Calculated properties

Crystal & Symmetry & Case & Functional & off-diagonal share of the phonon thermal conductivity at 300 K (BTE, machine-learned force field, mass of one atomic species changed) [%] & Four-phonon scattering fraction for heat-carrying phonons at 300 K (BTE, MLIP, one element's mass changed) [%] & Mean free path Λ$_{50}$ at which the normalized cumulative κ$_{lat}$ reaches 0.5 (BTE with an ML potential, one element's mass modified, T = 300 K) [nm] & Lattice thermal conductivity along the a axis at 300 K from the Boltzmann transport equation using a machine learning interatomic potential, with the mass of one element altered [W/(m K)] & Lattice thermal conductivity along the b axis at 300 K from the Boltzmann transport equation using a machine-learning potential with the atomic mass of one element changed [W/(m K)] & κ$_{lat}$,c (300 K, BTE, ML potential, mass substitution on one element) [W/(m K)] \\
\hline
Al$_{2}$AuRbTe$_{4}$ & C2/c, #15 & temperature: 300, mass of: Rb, mass: 39.1 & Boltzmann equation in PET-MAD, on a structure that the potential relaxed and DFT didn't, with Rb's mass set to 39.1 & 47.05 & 12.7 & 14.6 & 0.30 & 0.22 & 0.25 \\